At the LAK level, RuSbO₄ (space group I4₁md, no. 109) shows a cell volume (24 atoms) of 279.1 Å³.
At the MS0 level, scandium disilicide (space group Cmcm) shows a volume of the unit cell of 203.9 Å³ and a number of atoms in the cell of 12.
At the DFT-PBE level, strontium diazenide (space group I4/mmm) shows a unit cell volume of 93.43 Å³ and a number of atoms in the cell of 6.
According to DFT-r2SCAN, AgNS2O4F2 (space group C2) has a volume of the conventional unit cell of 292.4 Å³ and a number of formula units Z of 2.